When a substitutional Zr impurity at the Y site in La3YSb4 (Cmmm, orthorhombic) (1 in 4) is calculated with HISS, the density of states within about 0.4 eV of the Fermi energy is 0.131 states/eV per atom.
When a substitutional Ti impurity at the W site in W2RhCo (I4/mmm, tetragonal) (1 in 16) is calculated with r2SCAN+SOC, the density of states within about 0.4 eV of the Fermi energy is 0.602 states/eV per atom.
We ran PBEsol+SOC on a substitutional Ta impurity at the Np site in neptunium disilicide (C2/c, monoclinic) (1 in 8) and found that its density of states within about 0.4 eV of the Fermi energy is 1.422 states/eV per atom, its net μ_spin per cell is 3.093 Bohr magnetons, its largest atomic spin magnetic moment is 2.908 Bohr magnetons and its maximum absolute local orbital moment is 2.628 Bohr magnetons.
We ran HSEsol on Ca5Y3S8 (R-3m) and found that its density of states within about 0.4 eV of the Fermi energy is 0.231 states/eV per atom.
We ran DFT-PBEsol on PtBiS (P213) and found that its density of states within about 0.4 eV of the Fermi energy is 0.445 states/eV per atom, its isotropic shear modulus μ (Hill approximation) is 37.07 GPa, its Young's modulus (Voigt–Reuss–Hill average) is 100.2 GPa, its C11 is 173.7 GPa, its C12 is 82.28 GPa and its C44 is 32.21 GPa.
When Mg3RuPd2In3 (P-62m, hexagonal) is calculated with optB88-vdW, the density of states within about 0.4 eV of the Fermi energy is 0.425 states/eV per atom.
We ran DFT-r2SCAN on a neutral vacancy on the O sublattice in SrMnAsO6 (P312, trigonal) (27-atom cell) and found that its density of states within about 0.4 eV of the Fermi energy is 0.048 states/eV per atom, its electron spin polarization in an energy window around EF is 99.62 %, its net μ_spin per cell is 8 Bohr magnetons and its largest atomic spin magnetic moment is 2.591 Bohr magnetons.
We ran DFT-r2SCAN on Mo substituting for Zr in Zr2V3Al (R-3m) (25% Mo) and found that its density of states within about 0.4 eV of the Fermi energy is 1.267 states/eV per atom.
When a neutral Al vacancy (next to 6 Al, 4 Ir and 4 Pt) in Ir2PtNiAl4 (P4mm) (32-atom cell) is calculated with DFT-PBEsol, the density of states within about 0.4 eV of the Fermi energy is 0.330 states/eV per atom.
We ran DFT-PBEsol on MnPd8 (I4/mmm, tetragonal) (spins alternating (110) planes) and found that its density of states within about 0.4 eV of the Fermi energy is 1.305 states/eV per atom and its largest atomic spin magnetic moment is 3.888 Bohr magnetons.
When Zr2Pt2Se5Te3 (P3m1, trigonal) (+1.2% biaxial strain in the (0001) plane) is calculated with rev-vdW-DF2, the density of states within about 0.4 eV of the Fermi energy is 0.354 states/eV per atom, the elastic strain energy is 2.833 meV atom⁻¹ and the ⟨σ∥⟩ (tension positive) is 1.498 GPa.
We ran DFT-PBEsol on a neutral Cd vacancy in CdSnBi2 (I-42d) (32-atom cell) (remark: doubtful) and found that its density of states within about 0.4 eV of the Fermi energy is 0.362 states/eV per atom.
We ran DFT-HSE06 on PtTa2Te2Se4 (C2/m, monoclinic) and found that its density of states within about 0.4 eV of the Fermi energy is 0.137 states/eV per atom.
When YPd6Al (P4/mmm, tetragonal) is calculated with optB88-vdW, the density of states within about 0.4 eV of the Fermi energy is 0.644 states/eV per atom.
When UMo2 (Cmcm) is calculated with HSEsol, the density of states within about 0.4 eV of the Fermi energy is 1.155 states/eV per atom.
We ran DFT-r2SCAN on Sc4SbTe3 (Cmmm, orthorhombic) and found that its density of states within about 0.4 eV of the Fermi energy is 0.630 states/eV per atom.